formula	space group	system	method	result
Al4InP2Sb3	Imm2	+1.5% uniaxial strain along [001]	vdW-DF2	calculated minimum direct energy gap 0.214 eV
tetragonal Rb$_2$ClBr	P4/mmm, tetragonal	same cell size and shape as Cs$_2$ClBr	DFT-PBEsol	calculated minimum direct energy gap 4.146 eV
monoclinic C$_6$H$_3$F$_3$	C2/c, monoclinic	at p = 2 GPa	r2SCAN+D3(BJ)	calculated minimum direct energy gap 4.653 eV
rhombohedral PtZr$_2$S$_3$Se$_3$	R3, rhombohedral	-	B3LYP	calculated minimum direct energy gap 2.301 eV; 50th-percentile optical transition energy 4.516 eV
tetragonal NbPO$_5$	P4/nmm, tetragonal	same cell size and shape as NbAsO$_5$	RS-DDH	calculated minimum direct energy gap 5.742 eV
NaN3	R-3m	-	MS-PBEl	calculated minimum direct energy gap 4.835 eV
cubic LiZrRuAs	F$\bar{4}$3m, cubic	same cell size and shape as LiZrRuSb	hybrid DFT (HSE06)	calculated minimum direct energy gap 1.168 eV
Sc2InAl3N6	Pm	-	hybrid DFT (HSE06)	calculated minimum direct energy gap 2.645 eV
tetragonal PbSrZr$_2$O$_6$	P4/mmm, tetragonal	at p = 6 GPa	PBEsol0	calculated minimum direct energy gap 5.119 eV
La6UO12	R-3	-	DFT-PBEsol	calculated minimum direct energy gap 2.053 eV
tetragonal BaCaSn$_2$O$_6$	P4/mmm, tetragonal	-	AM05	calculated minimum direct energy gap 0.745 eV
triclinic BaB$_2$ZrS$_3$O$_3$	P1, triclinic	-	hybrid DFT (HSE06)	calculated minimum direct energy gap 3.510 eV; Hill-averaged shear modulus G$_H$ 27.63 GPa; VRH-averaged elastic modulus E 70.49 GPa; polycrystalline Poisson's ratio ν (Hill average) 0.276; aggregate compressional wave velocity V$_P$ 4.940 km s⁻¹; speed of sound (shear waves, polycrystal) 2.750 km s⁻¹
C5H8F4N2O	C2/c	-0.75% biaxial strain in the (001) plane	rVV10	calculated minimum direct energy gap 3.655 eV
trigonal CsNaSeF6	P312	under biaxial strain of +2% in the (0001) plane	DD-r2SCANH	calculated minimum direct energy gap 8.624 eV
CdI2-type HfS$_2$	-	-	GW (G₀W₀@r2SCAN)	calculated minimum direct energy gap 3.059 eV
(010) monoclinic LaYO$_4$ surface	Cm, monoclinic	slab thickness = 5.9 Å	hybrid DFT (HSE06)	calculated minimum direct energy gap 3.650 eV
monoclinic InTaO$_4$	C2/m, monoclinic	-0.75% uniaxial strain parallel to [010]	DFT-PBEsol	calculated minimum direct energy gap 3.998 eV
KAgF2	P63/mmc	+3% biaxial strain in the (11-20) plane	v2-sregTM	calculated minimum direct energy gap 2.003 eV
trigonal Lu$_2$O$_2$Se	P$\bar{3}$m1, trigonal	-	DFT-PBEsol	calculated minimum direct energy gap 2.057 eV
triclinic C$_{12}$H$_{10}$Cl$_2$CdN$_2$O$_4$	P$\bar{1}$, triclinic	-	HSE06+D3	calculated minimum direct energy gap 3.877 eV
C2Br3N	Cmc21	at 3 GPa	evGW0@r2SCAN	calculated minimum direct energy gap 5.565 eV
trigonal Ac$_2$SiBr$_2$	P$\bar{3}$m1, trigonal	-	rev-vdW-DF2	calculated minimum direct energy gap 0.379 eV
trigonal TlCdAsBr$_6$	P312, trigonal	-	r2SCAN+SOC	calculated minimum direct energy gap 2.866 eV
orthorhombic Cd$_3$S$_2$Se	Cmc2$_1$, orthorhombic	-	evGW0@r2SCAN	calculated minimum direct energy gap 2.153 eV
triclinic CdS$_2$O$_7$	P$\bar{1}$, triclinic	-	DD-PBE0	calculated minimum direct energy gap 8.928 eV
rhombohedral Ba$_3$P$_2$O$_8$	R$\bar{3}$m, rhombohedral	[1$\bar{1}$00]–[11$\bar{2}$0] shear strain: +2.25%	hybrid DFT (HSE06)	calculated minimum direct energy gap 7.057 eV
triclinic C$_8$H$_9$NOSe	P$\bar{1}$, triclinic	at p = 1.5 GPa	B1WC	calculated minimum direct energy gap 4.071 eV
Mg5ZnSe3Te3	P3m1	-	TPSSh	calculated minimum direct energy gap 2.503 eV
CaAgTeI	R-3m	-	DFT (LDA)	calculated minimum direct energy gap 1.694 eV
orthorhombic Be$_2$Hg$_2$STe$_3$	Pmm2, orthorhombic	(001) in-plane biaxial strain of -1%	r2SCAN0	calculated minimum direct energy gap 1.865 eV
cubic GeHfO$_3$	Pm$\bar{3}$m, cubic	at p = 3 GPa	hybrid DFT (HSE06)	calculated minimum direct energy gap 2.865 eV
rhombohedral Al2GaInN4	R-3m	P = 20 GPa	AK13	calculated minimum direct energy gap 3.824 eV